First-principles data

Crystal	Symmetry	Theory	Result
In4GaPAs4	Imm2, orthorhombic	r2SCAN+rVV10	cell volume V 527.9 Å³; number of formula units Z 2; volume per atom 26.39 Å³
Ni4AgCu	Amm2, orthorhombic	PET-OMat-S (machine-learned potential)	cell volume V 145.3 Å³; number of atoms in the cell 12; volume per atom 12.11 Å³
SrAgAs	P-6m2, hexagonal	TM	cell volume V 73.96 Å³; number of atoms in the cell 3
TlCa2SbTe4	Cmmm	rev-vdW-DF2	cell volume V 526.9 Å³; number of formula units Z 2; volume per atom 32.93 Å³
Nb3Pt4	I4/mmm, tetragonal	r2SCAN meta-GGA	cell volume V (Z = 2) 232.3 Å³; volume per atom 16.59 Å³
VReS2Te2	P-6m2, hexagonal	rev-vdW-DF2	cell volume V (Z = 1) 127.9 Å³
Fe2Si	P-3m1, trigonal	SevenNet-0 (machine-learned potential)	cell volume V (Z = 2) 64.57 Å³
KAg3S2	Fd-3m, cubic	r2SCAN meta-GGA	cell volume V 2251 Å³; number of formula units Z 16
BaSbF	P4/nmm, tetragonal	r2SCAN+rVV10	cell volume V (6 atoms) 170.5 Å³
Hg3Zn2Se4S	Imm2	r2SCAN+rVV10	cell volume V 509.8 Å³; number of formula units Z 2
CuHg2GaTe4	I-42m, tetragonal	r2SCAN meta-GGA	cell volume V (Z = 2) 498.6 Å³; volume per atom 31.16 Å³
BaPdAgZn	R3m	HISS+SOC	cell volume V (hexagonal axes) 304.9 Å³; number of formula units Z 3; volume per atom 25.41 Å³